Formula	Symmetry	System	Method	Remark	Result
Zn7P10	Fdd2	oxygen substitutional on phosphorus, Wyckoff site 16b, x = 0.08, y = 0.25, z = 0.21	DD-RSH-CAM	-	E(−1/+1) - E_VBM 1.63 eV; E_CBM - E(−1/+1) 0.44 eV
β-B2O3	-	carbon substitutional on oxygen, Wyckoff site 8b, x = 0.21, y = 0.13, z = 0.35	DFT-HSE06	further charges may be stable	E(0/+4) - E_VBM 1.46 eV; E_CBM - E(0/+4) 9.18 eV; E(−1/0) - E_VBM 3.67 eV; E_CBM - E(−1/0) 6.97 eV; E(−2/−1) - E_VBM 6.79 eV; E_CBM - E(−2/−1) 3.85 eV